Computed values

1. HgKAs (P6_3/mmc, No. 194): r2SCAN+rVV10 absorption of a small sphere in water (400 to 700 nm) 8.0 μm²/μm³, absorption of a small sphere in water (700 to 1350 nm) 3.8 μm²/μm³
2. BiPtBa (Imma, No. 74): r2SCAN+rVV10 absorption of a small sphere in water (400 to 700 nm) 18 μm²/μm³, absorption of a small sphere in water (700 to 1350 nm) 5.6 μm²/μm³
3. PdRh6V (P4/mmm, No. 123): DFT-r2SCAN absorption of a small sphere in water (400 to 700 nm) 6.6 μm²/μm³, absorption of a small sphere in water (700 to 1350 nm) 1.9 μm²/μm³
4. Y2CdGe2 (P4/mbm): DFT-r2SCAN absorption of a small sphere in water (400 to 700 nm) 11 μm²/μm³, absorption of a small sphere in water (700 to 1350 nm) 5.0 μm²/μm³